Computed values

intermetallic TmRhIn in P-62m; r2SCAN meta-GGA; spectral width of the hyperbolic regime 0.00 eV; interband ε2 averaged over 800–2500 nm 48
intermetallic ZrNb14W in Cmmm; r2SCAN meta-GGA; spectral width of the hyperbolic regime 0.00 eV; interband ε2 averaged over 800–2500 nm 18
intermetallic Mg3Ag2Ga3 in Cmcm; r2SCAN meta-GGA; spectral width of the hyperbolic regime 0.00 eV; interband ε2 averaged over 800–2500 nm 56
intermetallic Ca2Pt3In in R-3m; r2SCAN meta-GGA; spectral width of the hyperbolic regime 0.00 eV; interband ε2 averaged over 800–2500 nm 48
intermetallic Pd2InAl in P2_1; r2SCAN meta-GGA; spectral width of the hyperbolic regime 0.00 eV; interband ε2 averaged over 800–2500 nm 34
intermetallic MgIr2Al2 in P4/mbm; r2SCAN meta-GGA; spectral width of the hyperbolic regime 0.00 eV; interband ε2 averaged over 800–2500 nm 29
intermetallic Ba5Au6 in Cmmm; r2SCAN meta-GGA; spectral width of the hyperbolic regime 0.00 eV; interband ε2 averaged over 800–2500 nm 18
intermetallic IrPd2Zn8 in Immm; r2SCAN meta-GGA; spectral width of the hyperbolic regime 0.00 eV; interband ε2 averaged over 800–2500 nm 29
intermetallic Pd5In6 in Immm; r2SCAN meta-GGA; spectral width of the hyperbolic regime 0.00 eV; interband ε2 averaged over 800–2500 nm 41
intermetallic La6RuPdPt2 in R3; r2SCAN meta-GGA; spectral width of the hyperbolic regime 0.00 eV; interband ε2 averaged over 800–2500 nm 36
strontium palladium platinum germanide SrPdPtGe2 in P4/nmm; r2SCAN meta-GGA; spectral width of the hyperbolic regime 0.00 eV; interband ε2 averaged over 800–2500 nm 40
Nb2 S3 Se1 in P3m1; r2SCAN+rVV10; spectral width of the hyperbolic regime 0.00 eV; interband ε2 averaged over 800–2500 nm 3.2
Ag1 Ba1 Se4 Te2 in I-42m; r2SCAN+rVV10; spectral width of the hyperbolic regime 0.60 eV; interband ε2 averaged over 800–2500 nm 22
lithium ruthenium oxide LiRuO4 in Cmcm; r2SCAN meta-GGA; spectral width of the hyperbolic regime 0.01 eV; interband ε2 averaged over 800–2500 nm 0.06
IrPtCu2 in R-3m; r2SCAN meta-GGA; spectral width of the hyperbolic regime 0.00 eV; interband ε2 averaged over 800–2500 nm 45
intermetallic SrCu3Sn2 in C2/m; r2SCAN meta-GGA; spectral width of the hyperbolic regime 0.00 eV; interband ε2 averaged over 800–2500 nm 27